Calculated properties

PBEsol+D3 gives LiCa2AsO (P4/mmm) a lowest zone-center optical phonon frequency (negative if imaginary) of 113.8 cm⁻¹.
DFT-PBEsol predicts that FeCo3 (P63/mmc) has a lowest zone-center optical phonon frequency (negative if imaginary) of 110.1 cm⁻¹.
DFT-PBEsol predicts that Ba4O3 (P-43m) (ε_biax = +3.6% in the (111) plane, all other strains zero) has a lowest zone-center optical phonon frequency (negative if imaginary) of 79.15 cm⁻¹.
DFT-HSE06 gives W4MoC4 (I4/m) (lattice parameters set to Ta4MoC4 values) a lowest zone-center optical phonon frequency (negative if imaginary) of 43.89 cm⁻¹.
DFT-r2SCAN gives In2GaSbAs2 (I-4m2) a lowest zone-center optical phonon frequency (negative if imaginary) of 42.95 cm⁻¹, a lattice thermal conductivity (κxx + κyy + κzz)/3 at 300 K of 10.00 W m⁻¹ K⁻¹, a lattice thermal conductivity perpendicular to the c axis at 300 K of 11.03 W m⁻¹ K⁻¹, a c-axis lattice thermal conductivity at 300 K of 7.938 W m⁻¹ K⁻¹ and a Tr(κL)/3 at 300 K with zero isotopic mass variance of 10.05 W m⁻¹ K⁻¹.
DFT-PBEsol gives Mg2BeS3 (Cc) (+3% [010]/[001] shear strain) a lowest zone-center optical phonon frequency (negative if imaginary) of 91.14 cm⁻¹, a mean clamped-ion dielectric constant of 4.603 and a static refractive index n(0) averaged over directions of 2.146.
r²SCAN+D3(BJ)-ATM gives Fr2K2OBr2 (I4/mmm) (lattice parameters set to Fr2K2OI2 values) a lowest zone-center optical phonon frequency (negative if imaginary) of 27.22 cm⁻¹, a mean clamped-ion dielectric constant of 2.736 and a static refractive index n(0) averaged over directions of 1.654.
DFT-PBEsol predicts that CaIrGaMg (R3m) has a lowest zone-center optical phonon frequency (negative if imaginary) of 98.90 cm⁻¹.
PET-OMat-S (machine-learned potential) gives Zn2ScPd3 (P4/mmm) a lowest zone-center optical phonon frequency (negative if imaginary) of 83.30 cm⁻¹.
SevenNet-0 (machine-learned potential) predicts that SrCa3S4 (R-3m) has a lowest zone-center optical phonon frequency (negative if imaginary) of 74.23 cm⁻¹.
SevenNet-0 (machine-learned potential) predicts that LiZrAsO5 (C2/c) has a lowest zone-center optical phonon frequency (negative if imaginary) of -144.9 cm⁻¹.
DFT-r2SCAN predicts that Be2CuInS4 (I-42m) (lattice parameters set to Be2CuGaS4 values) has a lowest zone-center optical phonon frequency (negative if imaginary) of 115.3 cm⁻¹, a mean clamped-ion dielectric constant of 6.202, a static refractive index n(0) averaged over directions of 2.490 and a birefringence Δn (ne − no) of 0.026.
DFT (LDA) predicts that W2RuPt (P4/mmm) has a lowest zone-center optical phonon frequency (negative if imaginary) of 122.7 cm⁻¹.
PBEsol+U+SOC predicts that Hg4SSe2Te (P-4m2) has a lowest zone-center optical phonon frequency (negative if imaginary) of 15.98 cm⁻¹.
DFT-r2SCAN gives Hf2NbIrO8 (Cmm2) a lowest zone-center optical phonon frequency (negative if imaginary) of 64.24 cm⁻¹, a lattice thermal conductivity (κxx + κyy + κzz)/3 at 300 K of 8.124 W m⁻¹ K⁻¹ and a Tr(κL)/3 at 300 K with zero isotopic mass variance of 8.144 W m⁻¹ K⁻¹.
DFT-r2SCAN predicts that Ge4S2SeTe (Cm) (1.5 GPa) has a lowest zone-center optical phonon frequency (negative if imaginary) of 57.95 cm⁻¹.
DFT-PBEsol predicts that Rb2Au2HfS4 (C222) (lattice parameters set to Rb2Ag2HfS4 values) has a lowest zone-center optical phonon frequency (negative if imaginary) of 13.76 cm⁻¹.
DFT-r2SCAN gives NbAl (Fd-3m) (lattice parameters set to WAl values) a lowest zone-center optical phonon frequency (negative if imaginary) of 232.5 cm⁻¹, an e-ph coupling constant of 0.428 and an electronic MFP λe (T = 300 K) of 6.080 nm.
DFT-PBEsol gives BaAgGa3 (I-4m2) (on the lattice of BaMgGa3) a lowest zone-center optical phonon frequency (negative if imaginary) of 50.30 cm⁻¹.
DFT-PBEsol predicts that Nb2TaMo3 (Cmm2) has a lowest zone-center optical phonon frequency (negative if imaginary) of 62.95 cm⁻¹, an e-ph coupling constant of 0.428 and an electronic MFP λe (T = 300 K) of 9.911 nm.
MACE-MPA-0 (machine-learned potential) gives Mn2GeSe4 (Cmmm) (remark: not the ground state) a lowest zone-center optical phonon frequency (negative if imaginary) of 61.19 cm⁻¹.
PET-MAD-S 1.6 (machine-learned potential) predicts that Ga3AlAs2Sb2 (P3m1) (-1% biaxial strain in the (11-20) plane) has a lowest zone-center optical phonon frequency (negative if imaginary) of 43.29 cm⁻¹.
DFT-r2SCAN predicts that MgBi4O8 (P-1) (-1% biaxial strain in the (001) plane) has a lowest zone-center optical phonon frequency (negative if imaginary) of 46.40 cm⁻¹.
DFT-r2SCAN predicts that Pt2AgAu5 (I4/mmm) ([110] axis strained uniaxially by -1%) has a lowest zone-center optical phonon frequency (negative if imaginary) of 54.53 cm⁻¹.
DFT-r2SCAN predicts that AgCuIn2Se4 (I-42m) has a lowest zone-center optical phonon frequency (negative if imaginary) of 39.71 cm⁻¹, a lattice thermal conductivity (κxx + κyy + κzz)/3 at 300 K of 2.333 W m⁻¹ K⁻¹, a lattice thermal conductivity perpendicular to the c axis at 300 K of 2.459 W m⁻¹ K⁻¹ and a Tr(κL)/3 at 300 K with zero isotopic mass variance of 2.344 W m⁻¹ K⁻¹.
DFT (LDA) predicts that SiGe (P3m1) (4.5 GPa) has a lowest zone-center optical phonon frequency (negative if imaginary) of 58.52 cm⁻¹.
DFT-PBEsol predicts that Li2CaSi (F-43m) has a lowest zone-center optical phonon frequency (negative if imaginary) of 184.8 cm⁻¹ and a birefringence Δn (ne − no) of 0.000.
DFT-r2SCAN predicts that CdTlP3O6 (R3) has a lowest zone-center optical phonon frequency (negative if imaginary) of 55.27 cm⁻¹, a mean clamped-ion dielectric constant of 3.469, a static refractive index n(0) averaged over directions of 1.862 and a birefringence Δn (ne − no) of 0.014.
PET-OMat-S (machine-learned potential) gives TlYTe2 (R3m) (lattice parameters set to TlBiTe2 values) a lowest zone-center optical phonon frequency (negative if imaginary) of 36.39 cm⁻¹.
MACE-MPA-0 (machine-learned potential) predicts that K5PtAgO2 (P4/mmm) has a lowest zone-center optical phonon frequency (negative if imaginary) of 38.46 cm⁻¹.
DFT-r2SCAN gives NiAlGa (Amm2) (lattice parameters set to NiZnGa values) a lowest zone-center optical phonon frequency (negative if imaginary) of 90.33 cm⁻¹.
DFT-PBEsol gives barium indium oxide (C2/m) a lowest zone-center optical phonon frequency (negative if imaginary) of 83.89 cm⁻¹, a mean clamped-ion dielectric constant of 4.600 and a static refractive index n(0) averaged over directions of 2.145.